Formula; Space group; Case; Method; Remark; Result
LiRh2Ga; Fm-3m; -; PBEsol; -; formation energy -0.5 eV/atom
Mg2HgZn3Te6; P3m1; -; PBEsol; -; lowest ω_opt(Γ) (< 0 if imaginary) 18.86 1/cm
LaMgZn2; P63/mmc; -; r2SCAN; -; "EFG tensor eigenvalue Vzz for La 2.49 ×10²¹ V/m²; electric field gradient asymmetry η at the lanthanum nucleus 0.00; La NQCC (absolute value) 12.4 MHz; max. NQR freq. (La) 2.65 MHz; EFG tensor eigenvalue Vzz for Mg 1.36 ×10²¹ V/m²; electric field gradient asymmetry η at the magnesium nucleus 0.00"
Ac3Cu2GaO9; P-3m1; -; r2SCAN; -; "energy above hull (E_hull) 22 meV per atom; crystal binding energy relative to isolated atoms 5.60 eV/atom; density ρ 9.33 g cm⁻³; formation enthalpy with spin-orbit coupling -2.478 eV/atom"
Ti6RhIr; Cmmm; -; r2SCAN; -; "450 nm reflectance 48 %; 550 nm reflectance 59 %; 633 nm reflectance 61 %; 650 nm reflectance 61 %"
HfNi4P2; P42/mnm; (001) surface, 3.5 Å film; PBEsol; -; E_surf 2.2 J m-2
Ac4Co3FeO12; P-1; -; HSE06; In HSE06's run a moment on Co fell from 1.57 to 0.16 μB. In many like cases that we examined, a state that kept its moment lay lower in HSE06, so this gap may be a higher state's, and far off; "largest sphere-integrated Fe moment magnitude 3.96 μ_B; largest sphere-integrated Co moment magnitude 3.07 μ_B; largest sphere-integrated O moment magnitude 0.11 μ_B"
BaSrAu2In2; P-3m1; -; r2SCAN; -; "L* value 82; CIELAB a* (+ red, − green) -3; CIE b* 8; C* 9"
Cs2AgBr7; I4/mmm; -; r²SCAN+rVV10; -; energy separation between the two highest valence bands 0.83 eV
L12-ordered Cu3Ag; -; -; r2SCAN; -; "scattering efficiency of the most intense Raman band 0 ×10⁻⁹ per cm per sr; spectrally integrated Raman efficiency (all bands) 0 ×10⁻⁹ per cm per sr"
R-3 BaSnF6 (01-12) grown on R-3m Ba2NF (10-11); -; -; r²SCAN+rVV10; -; "W_sep 0.65 J m-2; shortest interatomic distance across the interface 2.51 Å; interface dipole 1.43 eV"
HfRhPdSn; F-43m; -; r2SCAN; -; "imaginary part of the dielectric constant due to interband transitions at 0.5 eV 31; imaginary part of the dielectric constant due to interband transitions at 0.75 eV 28; imaginary part of the dielectric constant due to interband transitions at 1 eV 22; imaginary part of the dielectric constant due to interband transitions at 1.25 eV 26; imaginary part of the dielectric constant due to interband transitions at 1.5 eV 16; imaginary part of the dielectric constant due to interband transitions at 2 eV 12"
MgSeO3; Pnma; -; r2SCAN; -; "energy above hull (E_hull) 45 meV per atom; crystal binding energy relative to isolated atoms 4.30 eV/atom; density ρ 3.64 g cm⁻³"
AlAm3O5; I4/mcm; -; r2SCAN; -; density of states at the Fermi level 0.64 per eV per atom
La2O2(SeO4); C2/c; -; r2SCAN; -; effective mass of electrons 0.76 m_0
K4P2O7; P63/mmc; (10-10)-oriented surface, outermost layer a half-occupied layer of K, subsurface 4 O, from the bulk band edges; HSE06; -; surface EA -0.3 eV
BaSi(PO4)2; C2/m; 300 K; r2SCAN; -; "median mean free path (MFP) of heat-conducting phonons 6.3 nm; v_median of heat-carrying phonons 3.1 km s⁻¹; thermal-conductivity-weighted median phonon lifetime 1.9 ps"
spinel CuCo2Se4; Fd-3m; -; r2SCAN; -; "EFG tensor eigenvalue Vzz for Cu 0.00 ×10²¹ V/m²; EFG tensor eigenvalue Vzz for Co -2.15 ×10²¹ V/m²; electric field gradient asymmetry η at the cobalt nucleus 0.00; Co NQCC (absolute value) 21.8 MHz; max. NQR freq. (Co) 4.67 MHz; EFG tensor eigenvalue Vzz for Se 1.07 ×10²¹ V/m²"
h-YMnO3; P63cm; 600 K; r²SCAN+U; -; "cubic anharmonic force as a percentage of the harmonic force at classical thermal displacements 21; 100 × τ_4ph⁻¹/τ_total⁻¹ for heat-carrying modes 8; Wigner coherence term as a percentage of total κL 17"
La4Bi2O9; P1; Mg substituting for La, 1a (0, 0, 0); r²SCAN with HSE06 band edges; further charges may be stable; "number of singly occupied orbitals in the 0 charge state 1; number of singly occupied orbitals in the -1 charge state 0.00"
CrGeSbO6; P42nm; 300 K; r²SCAN+U; -; "lattice thermal conductivity (kL) 34 W/m-K; lattice thermal conductivity κ_pure of isotopically pure material 35 W/m-K; lattice thermal conductivity of a polycrystal with 100 nm grains 16 W/m-K; phonon thermal diffusivity 12 mm²/s; volumetric heat capacity at constant volume 2.81 MJ/(m³ K); heat-capacity-weighted anharmonic linewidth (% of frequency) 0.67"
glassy Hf-Y-La-Al-O (cation ratio Hf:Y:La:Al = 48:25:18:9); -; -; r²SCAN+rVV10; "a learned potential made the glass; this method failed its lab check; its conductivities tend to be low"; "thermal conductivity at 300 K from Allen-Feldman theory 0.798 W/m-K; thermal diffusivity a (T = 300 K) 0.332 mm²/s"
Cs3KZn2H8; P-3m1; -; r2SCAN; -; volume 21 Å3/atom
AgGa(SeO4)2; C2/m; holes; r²SCAN + SOC; The holes are so heavy that they may hop rather than move in bands, which the calculation assumes; "maximum S²σ/τ at 300 K 10 ×10¹⁰ W/(m K² s); maximum S²σ/τ at 600 K 9.1 ×10¹⁰ W/(m K² s); maximum S²σ/τ at 900 K 8.8 ×10¹⁰ W/(m K² s)"
CsRb2AgF4; Cmcm; -; r2SCAN; -; "minimum Ag–F interatomic distance 2.29 Å; minimum Rb–F interatomic distance 2.72 Å; minimum Cs–F interatomic distance 3.07 Å"
La4Cu; C2/m; -; r2SCAN; -; "density ρ 6.28 g cm⁻³; signed distance to the hull of all other phases (positive above) 25 meV per atom; crystal binding energy relative to isolated atoms 3.97 eV/atom; electronic DOS g(EF) 1.09 per eV per atom"
PtAg3; Pm-3m; +1% (111) biaxial strain; EAM (force field); -; "strain-induced change in total energy 2.235 meV per atom; mean in-plane stress (negative in compression) 2.170 GPa"
magnesiochromite (MgCr2O4); -; 300 K; r²SCAN+U; -; "phonon frequency below which 50% of the heat is carried 91 1/cm; phonon frequency below which 90% of the heat is carried 213 1/cm"
ZnPt3O6; Cmmm; -; r2SCAN; -; "aa component of the lattice thermal conductivity tensor at 300 K (BTE with r2SCAN force constants) 21.60 W/m-K; lattice thermal conductivity along the b axis at 300 K (BTE, r2SCAN) 16.79 W/m-K; lattice contribution to the c-axis thermal conductivity at 300 K from Boltzmann transport theory at the r2SCAN level 27.38 W/m-K; phonon mean free path at which the normalized cumulative κL reaches 0.5 (BTE with r2SCAN, T = 300 K) 124.7 nm; isotope-pure κph at T = 300 K, averaged over directions (BTE, r2SCAN) 22.27 W/m-K; four-phonon scattering rate of heat-carrying phonons normalized to their total rate at 300 K (Boltzmann equation, r2SCAN functional) 10.6 %"
LaPt4In; Cmmm; -; r2SCAN; -; "real part of the dielectric constant at a wavelength of 633 nm -4.9; absorptive part ε2 of the complex permittivity for 633 nm light 23"
α-AgF2; -; -; r²SCAN shifted to the HSE06 gap; -; "na(589 nm) 2.69; refractive index along the b axis at 589 nm 2.91; nc(589 nm) 1.81"
YInGaN3; -; (100) surface slab, slab thickness of about 11 Å, indexed in the ordered cell, N atoms nearest the surface replaced with As; PBEsol; -; workfunction 5.3 eV